| crystal | symmetry | theory | result |
|---|---|---|---|
| Cs2Cu4Gd4S9 | C2/m, monoclinic | r²SCAN | unit cell volume 875.9 Å³; number of atoms in the cell 38 |
| 1T-CCl2Gd2 | P-3m1, trigonal | r2SCAN+rVV10 | unit-cell volume 112.2 Å³; number of atoms in the cell 5 |
| Al3Ta4 | P6/mmm, hexagonal | r²SCAN | unit-cell volume 115.9 Å³; number of formula units Z 1 |
| HgSe3Si | P42/mnm, tetragonal | r2SCAN+rVV10 | unit cell volume 558.6 Å³; number of atoms in the cell 20 |
| FFe4O5Rb | C2/m, monoclinic | PBE+U | unit cell volume 276.8 Å³; number of atoms in the cell 22 |
| Ca2Li4N6Si2Sr | C2/m, monoclinic | r²SCAN | cell volume V 342.3 Å³; number of formula units Z 2 |
| Al3Mo2 | I4/mmm, tetragonal | PBE | unit cell volume 155.0 Å³; number of formula units Z 2 |
| Cu2SSiTe3Zn | Cm, monoclinic | r2SCANh | conventional cell volume 386.2 Å³; number of atoms in the cell 16 |
| HfZr3Ti3Ga | P3m1 | PET-OMAD-S (machine-learned potential) | volume of the unit cell (Z = 2) 304.9 Å³ |
| I5La4Pb | C2/m, monoclinic | r²SCAN | unit-cell volume (20 atoms) 825.6 Å³; volume per atom 41.28 Å³ |
| BeF2 | I-42d, tetragonal | r²SCAN | cell volume (12 atoms) 150.0 Å³; volume per atom 12.50 Å³ |
| 19H-CSi | - | PET-OMat-S (machine-learned potential) | conventional cell volume 398.6 Å³; number of atoms in the cell 38; volume per atom 10.49 Å³ |